r2SCAN+U gives LaCuZnFeO6 (Pc, No. 7) a mean atomic volume of 11.1 Å3/atom.